Compound; Space group; Functional; Remark; Result
magnesium tin selenide MgSn4Se5; C2/m; r²SCAN+rVV10; -; magnetic moment 0.00 μB/formula unit
scandium uranium oxide Sc2UO6; P321; r2SCAN; -; total spin moment 0.00 μB/formula unit
barium copper nickel nitride Ba2CuNiN2; P2_1/c; r2SCAN; -; net moment 1.00 μB/formula unit
ScAlCS; P63mc; r2SCAN; -; magnetic moment per formula unit 0.00 μB
MgIn; I41/a; r2SCAN; -; magnetic moment 0.00 μB per formula unit
As1 Gd2 O2; I4/mmm; WC; another spin order may be lower; total spin moment 13.95 μB per formula unit
potassium aluminum hydride K3AlH6; P2_1/c; r2SCAN; -; magnetic moment 0.00 μB per formula unit
titanium indium nitride Ti2InN; P6_3/mmc; r2SCAN; -; total magnetic moment per formula unit 0.00 μB
Cs-Au compound CsAu3; I4_1/amd; r2SCAN; -; magnetic moment 0.00 μB per formula unit
Fe-Ir compound Fe3Ir13; Amm2; r2SCAN; other calculations of this phase find no net moment; total magnetic moment per formula unit 10.10 Bohr magnetons
Ra4Cu3TeO12; C2/m; r2SCAN; -; net moment per formula unit 0.00 μB
MgTiRuSn; F-43m; r2SCAN; -; total magnetic moment per formula unit 0.00 Bohr magnetons
Fe-Co-Ni compound Fe2CoNi3; P2/m; r2SCAN; another spin order may be lower; magnetic moment 9.89 μB per formula unit
Ca3Fe2B4C4As2; C2; r2SCAN; -; magnetic moment per formula unit 0.00 μB
thorium plutonium oxide Th2PuO6; P-3m1; r2SCAN; -; magnetic moment 0.00 μB per formula unit
RhCo; Cmmm; LDA; another spin order may be lower; total spin moment 1.97 μB/formula unit
Hg2UO4; Cmmm; r²SCAN+rVV10; -; net magnetic moment 0.00 μB per formula unit
Mn-Co-Ga compound MnCo2Ga2; P-3m1; PBE; -; total spin moment 0.00 μB/formula unit
Pr4 Se1 Te3; R-3m; r²SCAN+rVV10; 4f moments left out; M_tot 0.00 μB per formula unit
lanthanum cobalt chromium oxide LaCo3Cr4O12; Im-3; r²SCAN+U; -; total spin moment 0.00 μB/formula unit
A15 V3Ge; Pm-3n; HSE06; -; magnetic moment 1.22 μB per formula unit
La-Y-Bi compound LaYBi2; R-3m; r²SCAN+rVV10; -; total spin moment 0.00 μB/formula unit
Ca-Mg-Co-Rh compound Ca4Mg2CoRh3; C2; r2SCAN; another spin order may be lower; total magnetic moment per formula unit 1.35 Bohr magnetons
lanthanum magnesium tin oxide La2MgSnO6; R-3; r2SCAN; -; magnetic moment per formula unit 0.00 μB